Calculated properties

Q: What does r2SCAN+rVV10 give for TaMoS4 (Pm)?
A: The absolute value of the spin moment μ_S at the Mo site (SOC included) is 0.24 μB.

Task: estimate the r2SCAN result for Ni6PtSb (Fm-3m).
Answer: absolute value of the spin moment μ_S at the Ni site (SOC included) 0.63 μB, absolute value of the spin moment μ_S at the Pt site (SOC included) 0.28 μB and total spin magnetic moment with spin-orbit coupling 3.78 μB per formula unit